Calculated properties

DFT-r2SCAN run on cubic Co2VAl in Fm-3m finished: unit-cell volume = 187.0 Å³, number of atoms in the cell = 16, volume per atom = 11.69 Å³
DFT-r2SCAN run on tetragonal K2AgNbO4 in I-4 finished: conventional cell volume (16 atoms) = 287.0 Å³
MACE-MPA-0+D3(BJ) (machine-learned potential) run on rhombohedral InTe in R3m finished: unit cell volume (hexagonal axes) = 422.7 Å³, number of formula units Z = 6
r2SCAN+rVV10 run on ZrCl3 in P-62m finished: cell volume = 210.8 Å³, number of atoms in the cell = 8